DFT (r2SCAN) predicts that the (321) surface of Sc4Pt7Ge6 (space group Im-3m) has a surface energy per unit area of 1.3 J/m^2.